Calculated properties

[r2SCAN+rVV10] monoclinic Ba4Fe3Se10 (space group #14): a-axis hole mass mh,a = 0.62 m_0, hole effective mass along [010] = 0.62 m_0, effective hole mass along the ab-plane normal = 20 m_0
[r2SCAN+rVV10] rhombohedral I6In2NpRb (space group #146): total magnetic moment per atom = 0.40 μ_B/atom
[r2SCAN] tetragonal Cu3Ga4IrLa2 (space group #115): CIELAB lightness L* = 80, a* value = 0.00, color parameter b* = 8, colour coordinate C* (CIELAB) = 8
[r2SCAN] hexagonal C3Nb4Si (space group #194): ρ(300 K) for 8 nm × 8 nm wire (r2SCAN, SOC-corrected where applicable) = 44.4 uOhm cm, Drude relaxation time at 300 K = 5.51 fs, electrical resistivity due to phonon scattering at 77 K in the Ziman approximation, using r2SCAN with any correction for spin-orbit interaction = 5.64 uOhm cm, Drude plasma frequency calculated with r2SCAN = 4.19 eV, temperature coefficient of the phonon-limited resistivity at 300 K (r2SCAN, with any spin-orbit correction) = 0.415 % per K, ρ_max/ρ_min over directions (r2SCAN, SOC-corrected where applicable) = 1.69
[r2SCAN with HSE06 band edges] ilmenite-type magnesium metagermanate (space group #148), substitutional Cl on the O site, at the chemical potential limit most favorable to the defect (remark: further charges may be stable): defect formation energy at mid-gap = 2.58 eV
[PBEsol] trigonal MoO6RbTe (space group #149): ΔEf = -1.67 eV atom⁻¹
[phonons alone in r2SCAN, at 300 K] rhombohedral Dy4S3 (space group #166): r2SCAN electron mean free path at 300 K = 6.7 nm
[r2SCAN+U] NiMnSc2O6 (space group P21/c): theoretical min. direct gap = 2.33 eV
[r2SCAN] orthorhombic ErGa2Pd (space group #63): single-crystal elastic constant C44 = 66.5 GPa, single-crystal elastic constant C55 = 84.1 GPa, single-crystal elastic constant C66 = 42.3 GPa
[r2SCAN] monoclinic As2GaLiO7 (space group #5): specific heat at constant volume at 298 K = 0.579 kJ/(kg K)
[HSE06] trigonal Au2In2Sb (space group #164), +2% (0001) biaxial strain: theoretical band-gap energy = 0.00 eV
[SevenNet-l3i5 (machine-learned potential)] D03 Mn3Ga (space group Fm-3m) (remark: not the ground state): volume per atom = 12.0 Å³ per atom
[PET-OMat-S (machine-learned potential)] monoclinic AsLa6PSe4 (space group #12): volume per atom = 28.5 Å³ per atom
[r2SCAN] monoclinic NiPd8Pt2 (space group #12): Ni magnetic moment = 1.29 Bohr magnetons, Pt magnetic moment = 0.33 Bohr magnetons
[r2SCAN with HSE06 band edges] tetragonal CdMg4S5 (space group #119), substitutional Li on the Mg site, 4e position (0, 0, 0.4), grown under conditions most conducive to this defect: defect formation energy at mid-gap = 0.27 eV
[HSE06+SOC] In0.5625Al0.4375As0.125P0.875/In0.9375Ga0.0625P on InP(001): conduction band offset Ec(second layer) − Ec(first layer) = -0.424 eV, valence band offset Ev(first layer) − Ev(second layer) = -0.0380 eV, theoretical band gap Eg of the first layer = 1.83 eV, theoretical band gap Eg of the second layer = 1.36 eV